DFT results

## ZrV(PO4)2 in C2/m
r2SCAN+U results
mean spins with what they induce (V): 3 μB

## V2AuGa in P4/mmm
r2SCAN results
mean spins with what they induce (V): 1.82 μB